Computed values

Calculations on triclinic Mo1 Se3 Y1 [P-1, #2] with r²SCAN+rVV10 yield a total magnetic moment per formula unit of 0.00 μB.

With DFT-PBEsol, we obtain for K2NiF4-type La2CoO4 (remark: other calculations of this phase find no net moment) a net moment per formula unit of 1.88 μB.